DFT results

MnBaAsH in P4/nmm, double counting: following, kelvin: 600 by PBEsol+DMFT at 600 K => spectral weight on magnetic ions normalised to the total at the poorer edge of the DMFT energy gap, assigned 0 if there is no gap or a broad band sets it 27 %
Be2Pd in Pnma by r2SCAN => ρ_calc 6.80 g/cm³, energy above the lowest-energy combination of other phases 103 meV atom⁻¹, atomisation energy per atom 4.24 eV per atom, DOS at EF 0.21 per eV per atom
SiGe in Iba2 by revTPSS => calculated bandgap 0.00 eV; vs experiment: Si0.5Ge0.5 (alloy, amorphous): optical gap = 1.43 eV (film, hydrogenated a-Si,Ge:H, about 50 at.% Ge, magnetron sputtered, Tauc plot)
NiCo4 in R-3m by r2SCAN => ρ_calc 8.91 g/cm³, energy above the lowest-energy combination of other phases 39 meV atom⁻¹, atomisation energy per atom 4.69 eV per atom, DOS at EF 0.88 per eV per atom
OV⁰ in 3C-SiC with cap Ge+Ge at (−0.5, −0.5, −1.5)% strain by ΔSCF r2SCAN with Berry-phase dipoles => linear Stark dipole along the z axis -0.443 D
La4Bi3Te in Pm-3m by linear response in r2SCAN => EPC constant λ calculated with r2SCAN 0.18
Ga5NiLu3 in P-62m by phonons alone in r2SCAN, at 300 K => electron MFP at room temperature from r²SCAN 11.1 nm
PtRb2S2 in Immm by r2SCAN+rVV10 => shear modulus 22 GPa, modulus of elasticity 55 GPa